First-principles data

- BiTiSbO6 (P312): r2SCAN+rVV10 shear modulus 67 GPa, Young's modulus 176 GPa